[r2SCAN+rVV10] CoTaTe5 [Cmcm]: Fermi-level DOS including spin-orbit effects = 0.39 per eV per atom
[r2SCAN+rVV10] Sn₂InSe₃ [No. 139]: Fermi-level DOS including spin-orbit effects = 0.23 per eV per atom